{"formula": "TaSiC2", "sg": "P3m1", "xc": "PBEsol", "unit cell volume [Å³]": 96.77, "number of atoms in the cell": 8}
{"formula": "Rb2CdSnTe4", "sg": "I-42m", "xc": "r2SCAN", "unit cell volume (Z = 2) [Å³]": 598.7}
{"formula": "Ga4P3As", "sg": "Pmm2", "xc": "LDA", "unit cell volume [Å³]": 161.8, "number of formula units Z": 1, "volume per atom [Å³]": 20.22}
{"formula": "Ga3AlAs3N", "sg": "Pm", "xc": "PBEsol", "unit cell volume [Å³]": 154.9, "number of formula units Z": 1}
{"formula": "cinnabar mercury(II) telluride", "xc": "PBEsol", "unit cell volume [Å³]": 178.7, "number of atoms in the cell": 6}
{"formula": "BiNbTe4", "sg": "Imma", "xc": "PBEsol", "unit cell volume [Å³]": 775.0, "number of formula units Z": 4, "volume per atom [Å³]": 32.29}
{"formula": "K2F5", "sg": "C2/m", "xc": "r²SCAN+rVV10", "unit cell volume [Å³]": 226.7, "number of atoms in the cell": 14}
{"formula": "monoclinic copper germanium sulphide", "sg": "Cc", "xc": "BLYP", "unit cell volume (24 atoms) [Å³]": 486.0}
{"formula": "Ba2SrPbSn4O12", "sg": "I4/mmm", "xc": "PBE", "unit cell volume [Å³]": 568.0, "number of atoms in the cell": 40}
{"formula": "YScCl2", "sg": "P2/m", "xc": "PBE+D3(BJ)", "unit cell volume [Å³]": 198.0, "number of atoms in the cell": 8, "volume per atom [Å³]": 24.75}
{"formula": "PrPd3Zn2", "sg": "P6/mmm", "xc": "r2SCAN", "unit cell volume [Å³]": 106.7, "number of atoms in the cell": 6, "volume per atom [Å³]": 17.78}
{"formula": "CuCrHfS4", "sg": "Imma", "xc": "r2SCAN", "unit cell volume [Å³]": 522.5, "number of atoms in the cell": 28}
{"formula": "YGaAlN3", "sg": "Imm2", "xc": "PET-OMat-S (machine-learned potential)", "unit cell volume (12 atoms) [Å³]": 133.9, "volume per atom [Å³]": 11.16}
{"formula": "In2Ga3N5", "sg": "C2", "xc": "PBEsol", "unit cell volume [Å³]": 257.0, "number of atoms in the cell": 20}
{"formula": "SiGe3O8", "sg": "C2", "xc": "PBEsol", "unit cell volume (24 atoms) [Å³]": 353.7, "volume per atom [Å³]": 14.74}
{"formula": "Y2Ir6B", "sg": "Fm-3m", "xc": "PBEsol", "unit cell volume (Z = 4) [Å³]": 541.8}